{"formula": "alpha-zinc molybdenum oxide", "xc": "DFT (r2SCAN)", "ρ [g/cm³]": 4.34, "decomposition energy ΔEd (compound minus competing phases) [meV per atom]": -24, "crystal binding energy relative to isolated atoms [eV atom⁻¹]": 5.06, "expt.": "density 4.34 g/cm³"}
{"formula": "Mn3FeAs2", "sg": "P-4m2, #115", "xc": "DFT (r2SCAN)", "ρ [g/cm³]": 6.80, "crystal binding energy relative to isolated atoms [eV atom⁻¹]": 3.70, "density of states at the Fermi energy [per eV per atom]": 0.30}